Mn-Ru-Ga compound Mn₂Ru₃Ga (Cmmm) / r²SCAN (remark: metallic, and in good metals electrons carry most of the heat) / K/μ: 1.88 / P-wave velocity V_P: 6.05 km s⁻¹ / transverse acoustic velocity: 3.37 km s⁻¹ / Debye-averaged speed of sound: 3.76 km s⁻¹ / Debye temperature: 471 K / minimum lattice thermal conductivity: 1.3 W m-1 K-1
Co₂Cr₃SiC (Fd3̄m) / r²SCAN (remark: the magnetic order is undecided) / max. atomic moment: 1.18 Bohr magnetons / saturation magnetisation μ_0M_s: 0.94 T / abs((N_↑ − N_↓)/(N_↑ + N_↓)) at E_F: 72 % / energy change from FM to the most stable non-FM ordering: 0.0 meV per magnetic atom
delta2-MoN / r²SCAN / unscreened Drude plasma frequency ħω_p: 8.22 eV / unscreened plasma energy (minimum over polarisation directions): 6.64 eV / lowest volume plasmon energy E_p: 13.07 eV / localized surface plasmon resonance quality factor −ε_1/ε_2 at 633 nm: 0.18 / solar energy absorption of an opaque layer: 30 % / VLT (10 nm film): 29 %
BaNd₂Mn₂O₇ (barium neodymium manganese oxide) (I4/mmm) / HSE (remark: 4f levels left out) / calculated bandgap energy: 0.00 eV
CuAu₃(111) (Pm3̄m) on a Ge₄As₂Te₇(0001) (R3̄m) substrate / r2SCAN+rVV10 / minimum atom–atom distance between film and substrate: 2.77 angstrom / interfacial dipole: 0.88 eV
ZrRhP (Pnma), (013) surface / r²SCAN / E_vac − E_F: 3.86 eV
TaClF₈ (Pcca) / r2SCAN+rVV10 / principal component of the electric field gradient at the tantalum site: -15.6 ×10²¹ V/m² / η of the EFG at Ta: 0.10 / absolute value of the nuclear quadrupole coupling constant of tantalum: 1197 MHz / highest zero-field quadrupole resonance frequency of the Ta nuclei: 256 MHz / principal component of the electric field gradient at the chlorine site: -78.7 ×10²¹ V/m² / η of the EFG at Cl: 0.20
La2Rh4Ga3 (Cmce) / r²SCAN / interband part of Im ε(ω) at a photon energy of 3 eV: 16 / interband part of Im ε(ω) at a photon energy of 5 eV: 8.8
SnFr₂Te₂Se (C2/m) / r2SCAN+rVV10 / band center ε_5p − E_VBM of occupied Te states: -0.83 eV / 4p-projected electron count per Se site in the occupied bands: 4.7 / band center ε_4p − E_VBM of occupied Se states: -2.06 eV
Hf₂Al₆Si (hafnium aluminum silicide) (C2/m) / r²SCAN / average net Bader charge per Hf atom: 0.94 e / average net Bader charge per Al atom: -0.08 e / average net Bader charge per Si atom: -1.40 e
Cd₄SSe₂Te (Pma2), point defect Bi_Cd (next to 1 S, 1 Se and 2 Te), 1 out of 16 / TM (remark: doubtful: it includes the strain energy of another functional's geometry) / substitution energy E_sub: 1.71 eV
Ga7AlAs8 (F-43m) / r²SCAN / average total dielectric constant (electronic + ionic): 13.1 / average polar optical phonon (POP) energy: 37 meV / mean energy of the phonon modes ⟨E_ph⟩: 24 meV
AlPS₂Se₂ (P1) / PET-OMAD-S (machine-learned potential) / bulk modulus: 22 GPa
Zr₅Te₄ (zirconium telluride) (I4/m) / r²SCAN / calculated density: 7.01 g/cm3 / decomposition energy (negative if stable): -20 meV atom⁻¹ / cohesive energy: 5.12 eV atom⁻¹ / DOS at the Fermi level: 0.63 per eV per atom
Sc₂SiO (R3̄m) / GGA-PBEsol / formation energy: -1.81 eV atom⁻¹
Ba₃LaS₄ (barium lanthanum sulfide) (Cmmm) / r2SCAN+rVV10 / C_abs/V of a small sphere in water (400–700 nm): 1.6 μm²/μm³ / C_abs/V of a small sphere in water (700–1350 nm): 23 μm²/μm³
CaMnRhP₂ (calcium manganese rhodium phosphide) (I4̄m2), [100] axis strained uniaxially by +1% / GGA-PBEsol / electronic DOS in a window of about ±0.2 eV centered on the Fermi energy: 0.429 states/eV per atom / strain energy E_s: 1.111 meV atom⁻¹ / σ (uniaxial, tension positive): 2.389 GPa
Ba-Ni-Ga compound Ba₂Ni₃Ga₅ (Ibam) / r²SCAN / C_abs/V of a small sphere in water (400–700 nm): 21 μm²/μm³ / C_abs/V of a small sphere in water (700–1350 nm): 6.0 μm²/μm³
BaRuO4 (P21/c) / r²SCAN / calculated density: 4.85 g/cm3 / decomposition energy (negative if stable): 2 meV atom⁻¹ / cohesive energy: 5.09 eV atom⁻¹
LaVO₄ (lanthanum vanadium oxide) (P4/nbm) / r²SCAN / formation energy: -3.22 eV atom⁻¹
FeCoP (Pnma), (210) surface, ending in P over Fe / r²SCAN / μ_loc (topmost Fe atoms): 2.80 Bohr magnetons
La-Y-Ru-Sn compound LaYRu₂Sn₂ (Cm) / r²SCAN / DOS at the Fermi level (SOC included): 0.32 per eV per atom
Mg₃ZnTe₄ (magnesium zinc telluride) (P4̄3m), point defect Al_Zn, at the chemical potential limit most favorable to the defect / r2SCAN+rVV10 with HSE06 band edges / formation energy at the VBM for charge state +1: -1.37 eV / formation energy at the VBM for charge state -1: 3.71 eV
C15 ZrCo2 (Fd-3m) / rVV10 / μ_spin(Zr): 0.04 Bohr magnetons / μ_spin(Co): 0.21 Bohr magnetons
PbO (lead oxide) (Pnma), p-type carriers / HSE06 + SOC / S (900 K, doping 1e+18 cm⁻³): 762 uV/K / S (900 K, doping 1e+19 cm⁻³): 564 uV/K / S (900 K, doping 1e+20 cm⁻³): 369 uV/K / S (900 K, doping 1e+21 cm⁻³): 197 uV/K
AlV₄Te₈ (aluminum vanadium telluride) (F4̄3m) / r2SCAN+rVV10 / average electron effective mass: 14.00 m_e
La3CuZn3 (Imm2) / r²SCAN / interband part of Im ε(ω) at a photon energy of 3 eV: 6.8 / interband part of Im ε(ω) at a photon energy of 5 eV: 7.0
Nb-Fe-Al compound Nb₃Fe₈Al (P3m1) / r²SCAN / principal component of the electric field gradient at the aluminum site: 0.04 ×10²¹ V/m²
Hf₃TiS₆Se₂ (R3̄m) / r²SCAN / onset energy of strong light absorption (abs. coeff. 10/μm): 1.780 eV / optical reflectivity at a wavelength of 589 nm: 39.05 % / index of refraction n for 589 nm light: 3.783 / extinction coefficient at 589 nm: 1.396 / index of refraction n for 193 nm light: 2.102 / extinction coefficient at 193 nm: 1.725
polar orthorhombic ZrO₂, point defect V_O, site 4a: 0.13 0.43 0.36 / r2SCAN with HSE06 band edges (remark: further charges may be stable) / unpaired-spin count for q = +2: 0.00 / unpaired-spin count for q = +1: 1 / unpaired-spin count for q = 0: 0.00 / unpaired-spin count for q = -1: 1 / unpaired-spin count for q = -2: 0.00
GaAs0.75Sb0.25/Al0.25Ga0.75As0.625Sb0.375 on GaAs(001) / HSE06 + SOC / CBO (Al₀.₂₅Ga₀.₇₅As₀.₆₂₅Sb₀.₃₇₅ relative to GaAs₀.₇₅Sb₀.₂₅): 0.279 eV / VBO (GaAs₀.₇₅Sb₀.₂₅ relative to Al₀.₂₅Ga₀.₇₅As₀.₆₂₅Sb₀.₃₇₅): -0.0405 eV / calculated band gap E_g of GaAs₀.₇₅Sb₀.₂₅: 0.941 eV / calculated band gap E_g of Al₀.₂₅Ga₀.₇₅As₀.₆₂₅Sb₀.₃₇₅: 1.18 eV
Hg₂Mg₃Te₅ (mercury magnesium telluride) (R3m) / r²SCAN / m_h* (harmonic average over directions): 0.194 m_e